DFT results

Task: estimate the r²SCAN result for thallium pentaphosphide in Pmc21 (T = 300 K).
Answer: v_median of heat carriers along the axis of smallest κ 1.1 km s⁻¹ and median relaxation time of heat-carrying phonons along the lowest-κ direction 24 ps

Task: estimate the r2SCAN+rVV10 result for Pt2SeS3 in C2/m (T = 300 K).
Answer: v_median of heat carriers along the axis of smallest κ 0.97 km s⁻¹ and median relaxation time of heat-carrying phonons along the lowest-κ direction 100 ps